* Zr4Ta4SiGe3 (I4mm): r2SCAN+rVV10 (remark: doubtful: it includes the strain energy of another functional's geometry) formation energy -0.73 eV/atom
* CaCuPtO4 (Imma): r2SCAN+U formation energy -1.50 eV/atom
* Tl2Zn3Cl8 (C2/m): r2SCAN+rVV10 formation energy -1.32 eV/atom
* Na2MnRh2Se6 (C2/m): r2SCAN meta-GGA formation energy -0.80 eV/atom